Simulation summary

r²SCAN gives Hf2Zn3 in Cmcm a n(Hf 5d) per atom summed over filled states of 3.5, a Hf 5d-band center vs. E_F (occupied states) of -1.80 eV, a n(Zn 3d) per atom summed over filled states of 9.9 and a Zn 3d-band center vs. E_F (occupied states) of -7.29 eV.

r2SCAN+rVV10 gives tetragonal CuGaS2(101) deposited on tetragonal ZnGeP2(101), lattice match 2 a separation work of 1.22 J/m^2 and a shortest interatomic distance across the interface of 2.18 Å.

r2SCAN + spin-orbit coupling gives Sr2(PO4)Cl in Pbcm, #57 a magnitude of the valence-band spin splitting of 0.00 meV, a valence-band spin-splitting coefficient α of 0.00 eV Å, a CB spin splitting of 0.00 meV and a spin-splitting parameter α of the conduction band of 0.00 eV Å.

r2SCAN+U predicts that melilite Sr2CoSi2O7 has a one-dimensional rms displacement of Sr atoms at 298 K of 0.089 Å, a one-dimensional rms displacement of Co atoms at 298 K of 0.081 Å, a one-dimensional rms displacement of Si atoms at 298 K of 0.073 Å and a one-dimensional rms displacement of O atoms at 298 K of 0.098 Å.

r2SCAN+rVV10 gives KLiRuCl6 in P-31c, #163 a distance to the convex hull of 48 meV/atom, a cohesive energy per atom of 3.32 eV per atom and a mass per unit volume of 2.57 g cm⁻³.

r2SCAN + spin-orbit coupling predicts that hole transport in ZnSb2F8 in C2/m, #12 has a (PF/τ)_max (300 K) of 25 ×10¹⁰ W/(m K² s), a (PF/τ)_max (600 K) of 36 ×10¹⁰ W/(m K² s) and a (PF/τ)_max (900 K) of 40 ×10¹⁰ W/(m K² s).

r2SCAN + spin-orbit coupling predicts that FePtCu in P2_1/m, #11 has a MAE per unit volume of 3.37 MJ/m³, a magneto-crystalline anisotropy energy E_MCA of 0.83 meV per magnetic atom, a magnetocrystalline anisotropy field μ₀H_A of 8.4 T, a magnetic hardness parameter of 2.04, a BH_max limit of 203 kJ/m³ and a spin part of the magnetisation of 1.01 T.

r2SCAN+U predicts that RbLaCuO3 in C2/m, #12 has a distance to the convex hull of 0.0 meV/atom and a mass per unit volume of 5.68 g cm⁻³.

PBEsol+SOC gives HfWCu4 in F-43m a total magnetic moment per atom of 0.0 μB per atom.

r2SCAN+rVV10 gives MoSe2 monolayer/TiTe2 a work of adhesion W_adh for rigid separation of 0.278 J/m^2, a vertical distance between the monolayer and the surface of 3.61 Å, a WF of the contact of 5.03 eV and a sheet-induced vacuum level shift of -0.0662 eV.

r²SCAN gives Zn2ScAsO6 in C2/c, #15 an electron Fröhlich coupling constant of 1.67, a polaron binding energy for electrons of 108 meV, a m*_pol (electron) of 0.51 mₑ and a mean longitudinal optical phonon energy of 63 meV.

LDA predicts that VP2 in C2/m, #12 has a density of states within about 0.2 eV of the Fermi energy of 0.167 states/eV per atom.